DFT results

crystal & space group & theory & cell volume [Å³] & number of formula units Z & volume per atom [Å³] \\
\hline
TiSiO4 & P-3m1 & r2SCAN & 242.0 & 2 & 20.17 \\